DFT results

r²SCAN+DMFT at 600 K with a fixed double counting, paramagnetic run on Pd4S [P-421c] finished: paramagnet's gap by DMFT = 0.0 eV, mass enhancement by DMFT = 1.07, electronic heat capacity coefficient γ by DMFT, per formula unit = 5.5 mJ/(mol K²), largest instantaneous local moment along one axis by DMFT = 0.68 μB, paramagnet's largest lasting local moment along one axis by DMFT = 0.02 μB
r²SCAN+DMFT at 600 K with a fixed double counting, paramagnetic run on Pd5Mn [P-62m], double counting: fixed, kelvin: 600 finished: paramagnet's gap by DMFT = 0.0 eV, paramagnet's largest lasting local moment along one axis by DMFT = 4.20 μB, largest instantaneous local moment along one axis by DMFT = 4.27 μB
PBEsol+DMFT at 600 K with a fixed double counting, paramagnetic run on MnTmSi [Pnma] (remark: 4f levels left out; 4f moments left out) finished: paramagnet's gap by DMFT = 0.0 eV, largest instantaneous local moment along one axis by DMFT = 3.32 μB, paramagnet's largest lasting local moment along one axis by DMFT = 3.00 μB
PBEsol+DMFT at 600 K with a fixed double counting, paramagnetic run on AgPd4Ni2 [I4/mmm], double counting: fixed, bands: pbesol, kelvin: 600 finished: paramagnet's gap by DMFT = 0.0 eV, mass enhancement by DMFT = 1.98, electronic heat capacity coefficient γ by DMFT, per formula unit = 66.2 mJ/(mol K²), paramagnet's largest lasting local moment along one axis by DMFT = 0.67 μB, largest instantaneous local moment along one axis by DMFT = 1.08 μB
PBEsol+DMFT at 600 K with a fixed double counting, paramagnetic run on ZnCr3N [P-4m2], double counting: fixed, bands: pbesol, kelvin: 600 finished: paramagnet's gap by DMFT = 0.0 eV, paramagnet's largest lasting local moment along one axis by DMFT = 2.90 μB, largest instantaneous local moment along one axis by DMFT = 3.29 μB
PBEsol+DMFT at 600 K with a fixed double counting, paramagnetic run on Ni4Pd [Immm], double counting: fixed, bands: pbesol, kelvin: 600 finished: paramagnet's gap by DMFT = 0.0 eV, mass enhancement by DMFT = 2.11, electronic heat capacity coefficient γ by DMFT, per formula unit = 100.7 mJ/(mol K²), paramagnet's largest lasting local moment along one axis by DMFT = 0.38 μB, largest instantaneous local moment along one axis by DMFT = 1.05 μB
PBEsol+DMFT at 600 K with a fixed double counting, paramagnetic run on rutile iron dioxide, double counting: fixed, bands: pbesol, kelvin: 600 finished: paramagnet's gap by DMFT = 0.0 eV, paramagnet's largest lasting local moment along one axis by DMFT = 1.71 μB, largest instantaneous local moment along one axis by DMFT = 2.25 μB
r²SCAN+DMFT at 600 K with a fixed double counting, paramagnetic run on RhLi8S6 [R-3], double counting: fixed, bands: r2scan, kelvin: 600 finished: paramagnet's gap by DMFT = 0.0 eV, mass enhancement by DMFT = 1.10, electronic heat capacity coefficient γ by DMFT, per formula unit = 23.9 mJ/(mol K²), paramagnet's largest lasting local moment along one axis by DMFT = 0.21 μB, largest instantaneous local moment along one axis by DMFT = 1.21 μB
PBEsol+DMFT at 600 K with a fixed double counting, paramagnetic run on Ba2VP4 [I-42d], double counting: fixed, bands: pbesol, kelvin: 600 finished: paramagnet's gap by DMFT = 0.0 eV, mass enhancement by DMFT = 2.23, electronic heat capacity coefficient γ by DMFT, per formula unit = 45.5 mJ/(mol K²), paramagnet's largest lasting local moment along one axis by DMFT = 1.03 μB, largest instantaneous local moment along one axis by DMFT = 2.00 μB
PBEsol+DMFT at 600 K with a fixed double counting, paramagnetic run on V3Zr3C [Fd-3m] finished: paramagnet's gap by DMFT = 0.0 eV, mass enhancement by DMFT = 1.22, electronic heat capacity coefficient γ by DMFT, per formula unit = 22.0 mJ/(mol K²), instantaneous local moment by DMFT = 1.976 μB, lasting local moment by DMFT = 0.54 μB
r²SCAN+DMFT at 600 K with a fixed double counting, paramagnetic run on MAX-phase GaV2C finished: paramagnet's gap by DMFT = 0.0 eV, mass enhancement by DMFT = 1.21, electronic heat capacity coefficient γ by DMFT, per formula unit = 6.2 mJ/(mol K²), largest instantaneous local moment along one axis by DMFT = 1.77 μB, paramagnet's largest lasting local moment along one axis by DMFT = 0.15 μB
PBEsol+DMFT at 600 K with a fixed double counting, paramagnetic run on CoErGe [Pnma] (remark: 4f levels left out; 4f moments left out) finished: paramagnet's gap by DMFT = 0.0 eV, mass enhancement by DMFT = 1.30, electronic heat capacity coefficient γ by DMFT, per formula unit = 6.2 mJ/(mol K²), largest instantaneous local moment along one axis by DMFT = 1.46 μB, paramagnet's largest lasting local moment along one axis by DMFT = 0.20 μB
PBEsol+DMFT at 600 K with a fixed double counting, paramagnetic run on B2 BeCo finished: paramagnet's gap by DMFT = 0.0 eV, mass enhancement by DMFT = 1.53, electronic heat capacity coefficient γ by DMFT, per formula unit = 9.0 mJ/(mol K²), largest instantaneous local moment along one axis by DMFT = 1.31 μB, paramagnet's largest lasting local moment along one axis by DMFT = 0.24 μB
r²SCAN+DMFT at 600 K with a fixed double counting, paramagnetic run on In2CoLa6 [C2/m] finished: paramagnet's gap by DMFT = 0.0 eV, mass enhancement by DMFT = 1.01, electronic heat capacity coefficient γ by DMFT, per formula unit = 16.1 mJ/(mol K²), instantaneous local moment by DMFT = 1.372 μB, lasting local moment by DMFT = 0.02 μB
r²SCAN+DMFT at 600 K with a fixed double counting, paramagnetic run on Co2MnAs [Fm-3m], double counting: fixed, kelvin: 600 finished: paramagnet's gap by DMFT = 0.0 eV, paramagnet's largest lasting local moment along one axis by DMFT = 3.42 μB, largest instantaneous local moment along one axis by DMFT = 3.59 μB
PBEsol+DMFT at 600 K with a fixed double counting, paramagnetic run on MnCaGe [P4/nmm] finished: paramagnet's gap by DMFT = 0.0 eV, largest instantaneous local moment along one axis by DMFT = 3.67 μB, paramagnet's largest lasting local moment along one axis by DMFT = 3.52 μB
PBEsol+DMFT at 600 K with a fixed double counting, paramagnetic run on BiNi2Y5 [I4/mcm] finished: paramagnet's gap by DMFT = 0.0 eV, mass enhancement by DMFT = 1.04, electronic heat capacity coefficient γ by DMFT, per formula unit = 19.0 mJ/(mol K²), largest instantaneous local moment along one axis by DMFT = 1.02 μB, paramagnet's largest lasting local moment along one axis by DMFT = 0.04 μB
PBEsol+DMFT at 600 K with a fixed double counting, paramagnetic run on V2SnC MAX phase [P63/mmc], double counting: fixed, bands: pbesol, kelvin: 600 finished: paramagnet's gap by DMFT = 0.0 eV, mass enhancement by DMFT = 1.27, electronic heat capacity coefficient γ by DMFT, per formula unit = 8.6 mJ/(mol K²), paramagnet's largest lasting local moment along one axis by DMFT = 0.23 μB, largest instantaneous local moment along one axis by DMFT = 1.82 μB
r²SCAN+DMFT at 600 K with J = 0.5 eV and a fixed double counting, paramagnetic run on CoTi2Se4 [C2/m], j: 0.5, double counting: fixed, bands: r2scan, kelvin: 600 finished: paramagnet's gap by DMFT = 0.0 eV, paramagnet's largest lasting local moment along one axis by DMFT = 0.74 μB, largest instantaneous local moment along one axis by DMFT = 1.51 μB
PBEsol+DMFT at 600 K with a fixed double counting, paramagnetic run on CuCo2Ti8C8 [Cmme] finished: paramagnet's gap by DMFT = 0.0 eV, mass enhancement by DMFT = 2.03, electronic heat capacity coefficient γ by DMFT, per formula unit = 66.7 mJ/(mol K²), largest instantaneous local moment along one axis by DMFT = 1.59 μB, paramagnet's largest lasting local moment along one axis by DMFT = 0.80 μB
r²SCAN+DMFT at 600 K with a fixed double counting, paramagnetic run on Rh3V13 [Pm-3m], double counting: fixed, bands: r2scan, kelvin: 600 finished: paramagnet's gap by DMFT = 0.0 eV, mass enhancement by DMFT = 1.21, electronic heat capacity coefficient γ by DMFT, per formula unit = 18.2 mJ/(mol K²), lasting local moment by DMFT = 0.13 μB, instantaneous local moment by DMFT = 1.852 μB
r²SCAN+DMFT at 600 K with a fixed double counting, paramagnetic run on PtPd6Fe [Fm-3m], double counting: fixed, bands: r2scan, kelvin: 600 finished: paramagnet's gap by DMFT = 0.0 eV, paramagnet's largest lasting local moment along one axis by DMFT = 3.16 μB, largest instantaneous local moment along one axis by DMFT = 3.25 μB
r²SCAN+DMFT at 600 K with a fixed double counting, paramagnetic run on Mn2W2Ti [R-3m], double counting: fixed, bands: r2scan, kelvin: 600 finished: paramagnet's gap by DMFT = 0.0 eV, paramagnet's largest lasting local moment along one axis by DMFT = 0.64 μB
r²SCAN+DMFT at 600 K with a fixed double counting, paramagnetic run on Sc2Mn3Si [C2], double counting: fixed, bands: r2scan, kelvin: 600 finished: paramagnet's gap by DMFT = 0.0 eV, largest instantaneous local moment along one axis by DMFT = 2.43 μB
r²SCAN+DMFT at 600 K with U = 7 eV, paramagnetic run on VTi2O4 [Fdd2], u: 7.0, double counting: following, kelvin: 600 finished: paramagnet's gap by DMFT = 0.0 eV
PBEsol+DMFT at 600 K with a fixed double counting, paramagnetic run on Ti8RhCu3 [P4/mmm] finished: paramagnet's gap by DMFT = 0.0 eV, mass enhancement by DMFT = 1.14, electronic heat capacity coefficient γ by DMFT, per formula unit = 14.2 mJ/(mol K²), instantaneous local moment by DMFT = 1.67 μB, lasting local moment by DMFT = 0.08 μB
r²SCAN+DMFT at 600 K with a fixed double counting, paramagnetic run on FeNb2 [P-3m1], double counting: fixed, bands: r2scan, kelvin: 600 finished: paramagnet's gap by DMFT = 0.0 eV, mass enhancement by DMFT = 1.30, electronic heat capacity coefficient γ by DMFT, per formula unit = 4.9 mJ/(mol K²), paramagnet's largest lasting local moment along one axis by DMFT = 0.30 μB, largest instantaneous local moment along one axis by DMFT = 1.77 μB
r²SCAN+DMFT at 600 K with a fixed double counting, paramagnetic run on InVNbTi [P4/mmm], double counting: fixed, bands: r2scan, kelvin: 600 finished: paramagnet's gap by DMFT = 0.0 eV, mass enhancement by DMFT = 1.30, electronic heat capacity coefficient γ by DMFT, per formula unit = 11.1 mJ/(mol K²), paramagnet's largest lasting local moment along one axis by DMFT = 0.43 μB, largest instantaneous local moment along one axis by DMFT = 2.00 μB
r²SCAN+DMFT at 600 K with a fixed double counting, paramagnetic run on HfNbWFe3 [R3m], double counting: fixed, bands: r2scan, kelvin: 600 finished: paramagnet's gap by DMFT = 0.0 eV, paramagnet's largest lasting local moment along one axis by DMFT = 0.55 μB, largest instantaneous local moment along one axis by DMFT = 1.86 μB
PBEsol+DMFT at 600 K with a fixed double counting, paramagnetic run on Nb2HfC2 [R-3m], double counting: fixed, bands: pbesol, kelvin: 600 finished: paramagnet's gap by DMFT = 0.0 eV, mass enhancement by DMFT = 1.06, electronic heat capacity coefficient γ by DMFT, per formula unit = 3.4 mJ/(mol K²), paramagnet's largest lasting local moment along one axis by DMFT = 0.05 μB, largest instantaneous local moment along one axis by DMFT = 1.67 μB
PBEsol+DMFT at 600 K with a fixed double counting, paramagnetic run on Tl2Pd3S2 [R-3m] finished: paramagnet's gap by DMFT = 0.0 eV, mass enhancement by DMFT = 1.07, electronic heat capacity coefficient γ by DMFT, per formula unit = 7.9 mJ/(mol K²), largest instantaneous local moment along one axis by DMFT = 0.81 μB, paramagnet's largest lasting local moment along one axis by DMFT = 0.10 μB
r²SCAN+DMFT at 600 K with a fixed double counting, paramagnetic run on PtCr3 [Pm-3n], double counting: fixed, bands: r2scan, kelvin: 600 finished: paramagnet's gap by DMFT = 0.0 eV, paramagnet's largest lasting local moment along one axis by DMFT = 1.00 μB, largest instantaneous local moment along one axis by DMFT = 2.32 μB